DFT results

| formula | method | remark | result |
|---|---|---|---|
| β-(AlxGa1−x)2O3 (x = 0.125)/β-AlInxGa1−xO3 (x = 0.25) heterostructure, strained to β-Ga2O3 (001) | a dielectric-dependent hybrid + spin-orbit coupling | this method failed a lab check: barrier for holes | ΔE_v (β-Al0.25Ga1.75O3 relative to β-AlIn0.25Ga0.75O3) 0.113 eV |
| Si1−xGex (x = 0.875)/In0.0625Al0.75Ga0.1875As0.8125P0.1875 heterostructure, strained to GaAs (110) | HSE06 + spin-orbit coupling | - | ΔE_v (Si0.125Ge0.875 relative to In0.0625Al0.75Ga0.1875As0.8125P0.1875) 1.09 eV; calculated band gap E_g of Si0.125Ge0.875 0.764 eV; calculated band gap E_g of In0.0625Al0.75Ga0.1875As0.8125P0.1875 1.97 eV |
| In0.375Ga0.625P0.3125Sb0.6875/Cd0.5Mg0.5Se0.6875Te0.3125 heterostructure, strained to InAs (110) | HSE06 + spin-orbit coupling | - | ΔE_v (In0.375Ga0.625P0.3125Sb0.6875 relative to Cd0.5Mg0.5Se0.6875Te0.3125) 1.202 eV; calculated band gap E_g of Cd0.5Mg0.5Se0.6875Te0.3125 1.923 eV |
| SrGeO3/SrTiO3 heterostructure, strained to SrTiO3 (001) | a dielectric-dependent hybrid + spin-orbit coupling | - | ΔE_v (SrGeO3 relative to SrTiO3) -0.143 eV; calculated band gap E_g of SrGeO3 2.21 eV; calculated band gap E_g of SrTiO3 3.45 eV |